Calculations on orthorhombic Sn5PbS2Se2Te2 (space group No. 38) with PBEsol yield a conventional cell volume (24 atoms) of 660.4 Å³.
Calculations on trigonal AgRh2Ir3Sb4Te8 (space group No. 147) with r2SCAN+rVV10 yield a cell volume V of 828.7 Å³ and a number of formula units Z of 2.
Calculations on orthorhombic TlMn2AuTe4 (thallium manganese gold telluride) (space group No. 74) with r2SCAN+rVV10 yield a volume of the unit cell (Z = 4) of 849.3 Å³ and a volume per atom of 26.54 Å³.
Calculations on cubic (NF4)(BF4) (tetrafluoroammonium tetrafluoroborate) (space group No. 215) with optB86b-vdW yield a unit cell volume (Z = 1) of 123.3 Å³.